F6 Mn3 O6 Sb4 (No. 217) was studied in PBE+U (remark: another spin order may be lower), where its magnetic moment per formula unit equals 5.00 μB. monoclinic CaSi2O5 was studied in DFT (r2SCAN), where its magnetic moment per formula unit equals 0.00 μB. HBr2 (P-1) was studied in HSE06+D3, where its magnetic moment per formula unit equals 0.00 μB. W3Si2O12 (Pbcn) was studied in r2SCAN+U, where its magnetic moment per formula unit equals 0.00 μB. ZnNi3O4 (R-3m) was studied in r2SCAN+U, where its magnetic moment per formula unit equals 0.00 μB. Within r2SCAN+U, Cs4Tl3Ni2F11 (I4/mmm) is found to have a magnetic moment per formula unit of 0.00 μB. TlPdGaF6 (P312) was studied in DFT (r2SCAN), where its magnetic moment per formula unit equals 0.00 μB. Within DFT (r2SCAN), Cu8 Hf1 Mg3 (No. 156) is found to have a magnetic moment per formula unit of 0.00 μB.